formula  case  method  outer atoms move out from slab middle (Ag) [Å]
β-silver mercuric iodide  (001) surface plane, top layer half a plane of Ag, then 2 I  r²SCAN+rVV10  -2.62